DFT results

## orthorhombic BLuPRu$_2$ [Cmcm, orthorhombic]
SCAN+rVV10 results
cell volume: 287.4 Å³
number of formula units Z: 4
volume per atom: 14.37 Å³

## rhombohedral CaCl$_3$Li [R3c, rhombohedral]
optB88-vdW results
unit cell volume (hexagonal axes): 692.3 Å³
number of formula units Z: 6